Computed values

VW$_2$MoCr in P2$_1$/m / r2SCAN / plasma frequency: 5.67 eV / rms band velocity at the Fermi level: 6.34 ×10⁵ m/s / λ × ρ$_0$: 10.3 ×10⁻¹⁶ Ω m² / ω$_p$,min: 5.46 eV / maximum Drude plasma frequency: 5.81 eV / best-axis ρλ: 10.1 ×10⁻¹⁶ Ω m²
Na$_2$MgZn$_2$Se$_4$ in C2/m / r2SCAN / abs(C$_Q$) for Mg: 10.8 MHz / highest NQR transition frequency for Mg: 3.24 MHz / EFG tensor eigenvalue V$_{zz}$ for Zn: -3.49 ×10²¹ V/m² / asymmetry parameter η of the Zn EFG tensor: 0.27 / abs(C$_Q$) for Zn: 10.3 MHz / highest NQR transition frequency for Zn: 3.04 MHz
K$_2$Co$_3$V$_2$O$_8$(OH)$_2$ in C2/m / HSE06 / optical permittivity ε$_{opt}$: 3.50 / index of refraction: 1.87 / double refraction: 0.054 / sub-gap reflectivity R: 0.092 / electronic polarizability: 24.9 Å³ per formula unit
cubic BaTiO3 in Pm-3m, electrons / r²SCAN + spin-orbit coupling / Seebeck coefficient α for a doping density of 1e+18/cm³ at 900 K: -765 μV K⁻¹ / Seebeck coefficient α for a doping density of 1e+19/cm³ at 900 K: -567 μV K⁻¹ / Seebeck coefficient α for a doping density of 1e+20/cm³ at 900 K: -369 μV K⁻¹ / Seebeck coefficient α for a doping density of 1e+21/cm³ at 900 K: -179 μV K⁻¹
Li$_3$PaBr$_8$ in R$\bar{3}$m / r²SCAN+rVV10 / ΔH$_f$: -1.6 eV/atom
cubic MgCu$_2$(111) deposited on rhombohedral Bi$_2$Se$_3$(0001) / r²SCAN+rVV10 (remark: this method failed a lab check: work of separation) / work of separation (WoS): 1.32 J/m^2
Cs$_2$CdGe$_3$S$_8$ in P2$_1$2$_1$2$_1$ / r²SCAN+rVV10 / atomization energy per atom: 3.67 eV/atom
tetragonal MnPt(001) deposited on cubic Co$_2$FeAl(100) / r²SCAN+rVV10 / work of separation (WoS): 4.99 J/m^2 / d$_{min}$ (film–substrate): 2.50 Å
Sc$_2$Cr$_2$CSi$_2$(010) slab in C2/m, 8.6 Å film / PBEsol / density of states N(E) averaged over approximately E$_F$ ± 0.2 eV: 0.676 states/eV per atom
Cr$_3$Co in Pm$\bar{3}$n / r2SCAN / C$_{11}$: 314 GPa / C$_{12}$: 39.4 GPa / C$_{44}$: 90.1 GPa
Ba$_2$OTe in P4/nmm, vacancy on the Te sublattice (V$_{Te}$) / r²SCAN+rVV10 with HSE06 band edges / (2+/+) thermodynamic transition level above the valence band edge: 1.45 eV / (2+/+) thermodynamic transition level below the conduction band edge: 1.15 eV / (+/0) thermodynamic transition level above the valence band edge: 2.46 eV / (+/0) thermodynamic transition level below the conduction band edge: 0.14 eV
Ba2Sc2(B2O5)(BO3)2 in C2/c, O vacancy, site 8f at 0.01 0.22 1.0, in the growth that favours it most / r²SCAN with HSE06 band edges (remark: further charges may be stable) / defect formation energy at the valence band maximum (q = +2): -4.87 eV / defect formation energy at the valence band maximum (q = +1): -1.13 eV / defect formation energy at the valence band maximum (q = 0): 2.18 eV / defect formation energy at the valence band maximum (q = -1): 7.63 eV